First-principles data

## Hf₃Ba₃Si₂O₁₃ in P-62m
r²SCAN, averaged at 300 K, over all directions results
direction-averaged hole mass: 8.41 m_0